First-principles data

Q: What does DFT-r2SCAN give for La6Ni2Rh (space group P21/c)?
A: The unit cell volume (Z = 2) is 536.0 Å³.

Task: estimate the DFT-r2SCAN result for Hg7S2Te5 (space group R3m).
Answer: unit-cell volume (hexagonal axes) 1374 Å³ and number of atoms in the cell 42

Q: What does SCAN give for B2 AlPt (space group Pm-3m)?
A: The cell volume (Z = 1) is 27.85 Å³ and the volume per atom is 13.93 Å³.

Task: estimate the r²SCAN-L result for body-centered cubic Li.
Answer: volume of the conventional unit cell 36.28 Å³ and number of atoms in the cell 2

Task: estimate the DFT-PBEsol result for CaAuP (calcium gold phosphide) (space group P63/mmc).
Answer: unit cell volume 121.7 Å³ and number of formula units Z 2

Task: estimate the DFT-r2SCAN result for Mg2Ir5ZnB2 (magnesium iridium zinc boride) (space group P4/mbm).
Answer: volume of the unit cell (20 atoms) 257.4 Å³

Q: What does PET-MAD-S 1.6 (machine-learned potential) give for ordered Hg0.8Mg0.2S (space group R3m)?
A: The cell volume V (hexagonal axes) is 763.3 Å³ and the number of atoms in the cell is 30.

Q: What does PET-OMat-S (machine-learned potential) give for Fe3SnC (iron tin carbide) (space group Pm-3m)?
A: The unit cell volume is 55.91 Å³, the number of formula units Z is 1 and the volume per atom is 11.18 Å³.

Q: What does vdW-DF2 give for CsHSe (space group P21/m)?
A: The cell volume (6 atoms) is 214.9 Å³.

Q: What does PET-OMAD-S (machine-learned potential) give for HfP2 (hafnium phosphide) (space group P6/mmm)?
A: The conventional cell volume is 46.92 Å³, the number of formula units Z is 1 and the volume per atom is 15.64 Å³.

Q: What does r²SCAN+rVV10 give for Fe13Ge2 (space group P-1)?
A: The unit cell volume (15 atoms) is 177.2 Å³.

Q: What does DFT-PBE give for Ti4O5 (titanium oxide) (space group I4/m)?
A: The unit cell volume is 183.5 Å³, the number of atoms in the cell is 18 and the volume per atom is 10.19 Å³.